## Tutton's salt Rb2Cr(SO4)2·6H2O
r2SCAN+U results
magnetic moment: 4.00 μB/formula unit

## 6H-B phase of Ba3NiSb2O9
r2SCANh results
remark: in its own antiferromagnetic order
total spin moment: 0.00 μB/formula unit

## tetragonal Fe-Pt-Pd compound Fe2PtPd (I4/mmm)
PW91 results
remark: another spin order may be lower
magnetic moment: 6.61 μB/formula unit

## trigonal lithium cobalt iron fluoride LiCoFeF6 (P321)
DFT (r2SCAN) results
total spin moment: 2.00 μB per formula unit

## orthorhombic nickel silicide Ni5Si (Cmmm)
DFT (r2SCAN) results
total magnetic moment per formula unit: 1.87 μB

## hexagonal yttrium nickel germanide YNi6Ge6 (P6/mmm)
DFT (r2SCAN) results
total spin moment: 0.00 μB per formula unit

## SrCrO2 (P4/mmm)
DFT (r2SCAN) results
magnetic moment: 0.00 μB per formula unit

## monoclinic rubidium cerium plutonium sulfide Rb2CePuS4 (P2/m)
r2SCAN+rVV10 results
total magnetic moment: 4.0 μB per formula unit

## monoclinic CsInSBr2 (Cm)
r2SCAN+rVV10 results
total spin moment: 0.00 μB/formula unit

## hexagonal Rb2BO3 (P63/mmc)
DFT (r2SCAN) results
magnetic moment: 0.00 μB/formula unit

## BaMg2P2 (P-3m1)
DFT (r2SCAN) results
net magnetic moment: 0.00 μB per formula unit

## Li3Ni4Ge2 (P-3m1)
DFT (r2SCAN) results
remark: the magnetic order is undecided
net magnetic moment per formula unit: 0.5 μB